Formula  Symmetry  Method  Remark  Result  measured
monoclinic Sr2NiV11O22  Pm, no. 6  r2SCAN+U  -  energy above hull (E_hull) 29 meV atom⁻¹; crystallographic density Dx 4.99 g cm⁻³  -
orthorhombic SmTiO3  -  r2SCAN+U  4f levels left out  energy above hull (E_hull) 0.0 meV atom⁻¹; crystallographic density Dx 6.79 g cm⁻³; total moment (4f moments not included) 1 μB per formula unit  -
orthorhombic TlCaCrF6  Imma, no. 74  r2SCAN+U  -  energy above hull (E_hull) 40 meV atom⁻¹; crystallographic density Dx 4.89 g cm⁻³; E_form (SOC) -3.174 eV atom⁻¹  -
monoclinic AgAsS2  P21/c, no. 14  r2SCAN+rVV10  -  energy above hull (E_hull) 82 meV atom⁻¹; cohesive energy per atom 3.19 eV atom⁻¹; crystallographic density Dx 4.39 g cm⁻³  AgAsS2 (smithite, C2/c): density 4.88 g/cm³